{"compound": "KMgNiF₇", "space_group": "Imma", "method": "r2SCAN", "enthalpy of formation [eV atom⁻¹]": -2.66}
{"compound": "Ag₂BiSe₂", "space_group": "P-3m1", "method": "r2SCAN", "enthalpy of formation [eV atom⁻¹]": -0.10}
{"compound": "Ag2InGa", "space_group": "P4/mmm", "method": "PBEsol", "enthalpy of formation [eV atom⁻¹]": 0.01}
{"compound": "La₂O₂Te", "space_group": "I4/mmm", "method": "r2SCAN", "enthalpy of formation [eV atom⁻¹]": -3.30}